Simulation summary

Task: estimate the r2SCAN+U result for tetragonal Ba$_{2}$InO$_{6}$W (No. 139).
Answer: abs(m$_{spin}$) on W (SOC) 0.40 μB

Q: What does SOGGA11 give for cubic TaTe$_{4}$Tl$_{3}$ (No. 217)?
A: The softest optical mode frequency at q = 0 (negative if unstable) is -50.62 1/cm.

Q: What does DFT (r2SCAN) give for the hexagonal BPt$_{2}$ (10-11) surface (No. 194) (top layer B, then Pt)?
A: The surface energy γ is 1.3 J/m2.

Task: estimate the DFT (r2SCAN) result for cubic double perovskite Ba$_{2}$HoO$_{6}$Os (remark: 4f levels left out).
Answer: calculated minimum direct energy gap 0.98 eV and bandgap calculated with spin–orbit coupling (SOC) 0.71 eV

Task: estimate the r2SCAN with HSE06 band edges result for zinc at an interstitial site (Zn$_{\mathrm{i}}$) in C-type O$_{3}$Sc$_{2}$ (remark: further charges may be stable).
Answer: zero-phonon energy for hole capture at a centre of charge 0 4.13 eV, structural relaxation energy after a defect of charge 0 captures a hole 1.08 eV, mean phonon energy E$_{ph}$ for capture of a hole by the 0 charge state 66 meV, Huang–Rhys factor (lower bound) for hole capture in the 0 charge state 16.3, classical hole capture barrier from the configuration coordinate diagram (initial charge 0) 2.15 eV and PL peak position for radiative hole capture by the 0 charge state 3.05 eV

Task: estimate the r2SCAN+rVV10 result for amorphous 46.3ZrO$_{2}$·29.4SiO$_{2}$·13Al$_{2}$O$_{3}$·11.3HfO$_{2}$ (remark: a learned potential made the glass).
Answer: mass density (ρ) 4.557 g/cc, elastic modulus 110.874 GPa, mean number of nearest neighbours around a cation 5.298, bond length (mean) 1.967 Å and energy of formation -3.352 eV per atom

Q: What does r2SCAN with independent particles and HSE06's gap, where absorption reaches 1 per μm give for rhombohedral Ge$_{3}$Te$_{5}$Zn$_{2}$ (No. 160) (remark: by direct transitions alone, 0.13 eV above the indirect gap)?
A: The photon energy at which the absorption coefficient reaches 1 μm⁻¹ is 1.42 eV.

Q: What does DFT (r2SCAN) give for orthorhombic Ag$_{5}$Ca$_{6}$In (No. 65)?
A: The volume is 26 Å³ per atom.

Experimentally, GaSb (F-43m) has a band gap of 0.72 eV (sphalerite, at Γ).
Q: What does LAK give for zinc blende GaSb?
A: The calculated minimum direct energy gap is 0.15 eV.

Q: What does r2SCAN+rVV10 give for monoclinic Ba$_{2}$P$_{3}$Zn$_{2}$ (No. 12)?
A: The vibrational free energy at 50 K is 30 meV atom⁻¹, the vibrational free energy at 100 K is 25 meV atom⁻¹, the vibrational free energy at 200 K is 5 meV atom⁻¹, the vibrational free energy at 298 K is -27 meV atom⁻¹, the vibrational free energy at 600 K is -166 meV atom⁻¹ and the vibrational free energy at 1000 K is -411 meV atom⁻¹.

Q: What does DFT (r2SCAN) give for trigonal Ba$_{2}$Cu$_{3}$NiSi$_{2}$ (No. 156)?
A: The formation enthalpy is -0.3 eV per atom.

Q: What does hybrid DFT (HSE06) give for monoclinic Cd$_{2}$Cs$_{2}$MgSe$_{4}$ (No. 12)?
A: The calculated minimum direct energy gap is 2.60 eV and the bandgap calculated with spin–orbit coupling (SOC) is 2.52 eV.

Task: estimate the DFT (r2SCAN) result for tetragonal CaCu$_{3}$La$_{2}$ (No. 123).
Answer: DOS at the Fermi level 0.76 per eV per atom

Q: What does DFT (r2SCAN) give for orthorhombic Ge$_{3}$Ti$_{13}$ (No. 25)?
A: The Ti 3d PDOS per atom integrated over occupied states is 3.0, the centre of gravity of the occupied Ti 3d states with respect to the Fermi energy is -1.25 eV, the Ge 4s PDOS per atom integrated over occupied states is 1.4, the centre of gravity of the occupied Ge 4s states with respect to the Fermi energy is -9.27 eV, the Ge 4p PDOS per atom integrated over occupied states is 3.3 and the centre of gravity of the occupied Ge 4p states with respect to the Fermi energy is -3.26 eV.

Q: What does DFT (r2SCAN) give for RaLu2F8 (C2/m)?
A: The Pugh ratio (K/G) is 2.22, the longitudinal wave velocity is 4.42 km/s, the S-wave velocity V$_{S}$ is 2.34 km/s, the average sound velocity is 2.62 km/s, the Debye temperature T$_{D}$ is 324 K and the glass limit of κ$_{lat}$ is 0.88 W m⁻¹ K⁻¹.

Q: What does r2SCAN+rVV10 with HSE06 band edges give for Mg vacancy in MgHg3Se4 (P-43m) (remark: further charges may be stable)?
A: The ZPL energy for electron capture by the +4 charge state is 0.53 eV, the lattice reorganization energy λ (e⁻ capture, initial q = +4) is 0.57 eV, the average phonon energy for electron capture in charge state +4 is 17 meV, the lower-bound Huang-Rhys factor for capture of an electron by the defect with charge +4 is 32.7 and the classical activation energy for non-radiative electron capture by a centre of charge +4 is 0.00 eV.

Task: estimate the r2SCAN+D3(BJ) result for hexagonal BrHILu (No. 186).
Answer: hole effective mass m$_{h}$* harmonically averaged over directions 0.873 m_0

Task: estimate the HSE06+D3(BJ) result for trigonal Se$_{6}$Sn$_{2}$Ti (No. 162) (fixed TiSn$_{2}$S$_{6}$ cell).
Answer: softest optical mode frequency at q = 0 (negative if unstable) -55.05 1/cm

Experiment gives GeS2 (amorphous) an optical gap of 3.2 eV (298 K, approximate).
Task: estimate the DFT-LDA result for tetragonal GeS$_{2}$ (No. 122).
Answer: calculated largest spacing between adjacent energy levels near the Fermi level 2.557 eV and calculated gap between the highest occupied and lowest unoccupied levels 2.557 eV

Q: What does DFT (r2SCAN) give for Zn2NBr (Pna21)?
A: The powder SHG coefficient is 1.80 pm/V, the largest nonlinear optical coefficient d with fundamental and second harmonic polarised in the same direction is 3.58 pm/V and the nonlinear optical Miller delta δ$_{M}$ is 0.032 pm/V.

In experiments on Al2Lu (Fd-3m), the density is 6.552 g/cm³ (X-ray density).
Task: estimate the DFT (r2SCAN) result for hexagonal Al$_{2}$Lu (No. 191).
Answer: calculated density 6.509 g/cc, nearest-neighbor distance averaged over all atoms 2.764 Å, a-axis lattice constant 4.508 Å, c 3.318 Å and avg. NN distance at the Al site (3 neighbors) 2.603 Å

Task: estimate the DFT (r2SCAN) result for orthorhombic MgPtZn (No. 38).
Answer: imaginary part of the interband dielectric function at 3 eV 9.6 and imaginary part of the interband dielectric function at 5 eV 7.1

Q: What does rVV10 give for tetragonal AuCl$_{3}$Cs perovskite (No. 139)?
A: The formation enthalpy is -1.2 eV per atom.

Task: estimate the DFT (r2SCAN) result for orthorhombic Eu$_{3}$GeO$_{5}$ (No. 36).
Answer: minimum germanium–oxygen bond distance d$_{min}$ 1.73 Å and minimum europium–oxygen bond distance d$_{min}$ 2.44 Å